Task: estimate the r2SCAN result for Na$_{6}$ScTa$_{3}$Si$_{6}$O$_{24}$ [P1].
Answer: unit-cell volume 513.2 Å³ and number of formula units Z 1

Q: What does r2SCAN give for LaCo4Cu [P-6m2]?
A: The volume of the conventional unit cell (6 atoms) is 87.66 Å³ and the volume per atom is 14.61 Å³.